Simulation summary

Ag2InBS4 (I-4, tetragonal) | AM05 | electron effective mass m* 0.17 m₀
AgRuCl6 (R-3) | r²SCAN | energy above the convex hull 0.0 meV per atom | cohesive energy 2.78 eV per atom | density ρ 3.76 g/cc
BaMgSi (Pnma), (100) surface, ending in Ba over Mg, from the bulk band edges | r²SCAN (remark: The ionisation energy lies outside the usual range, so it may be wrong) | VBM depth below vacuum 1.70 eV
InH3 (Immm) | LAK (remark: doubtful: it includes the strain energy of another functional's geometry) | formation energy per atom 0.29 eV per atom